Calculated properties

WC gives neutral Ge_{Te} (site 2 of 2) in Y8GaGe3Te4 in R-3m (cell size N_atoms = 32) a density of states within about 0.4 eV of the Fermi energy of 0.527 states/eV per atom.
r2SCAN meta-GGA gives BaAu6Ge in R-3m a modulus of elasticity in shear of 15.2 GPa, an elastic modulus (E) of 43.0 GPa, a Poisson's ratio of 0.42, a mass per unit volume of 12.7 g/cm3, a K of 84.9 GPa and an A^U of 2.9.
r2SCAN meta-GGA predicts that CsAc(SeO4)2 in P-3 has a Cs 5p orbital occupancy per atom of 6.0, an occupied Cs 5p band center relative to the valence band maximum of -5.37 eV, an Ac 6d orbital occupancy per atom of 1.0, an occupied Ac 6d band center relative to the valence band maximum of -2.98 eV, an Ac 5f orbital occupancy per atom of 0.4 and an occupied Ac 5f band center relative to the valence band maximum of -2.14 eV.
r²SCAN+rVV10 with HSE06 band edges gives P4132 Nb3Al2C(110) on F-43m BN(110) (remark: this method failed a lab check: a barrier's change between two metals on one substrate) an n-type Schottky barrier height of 2.85 eV and a p-type Schottky barrier height of 2.94 eV.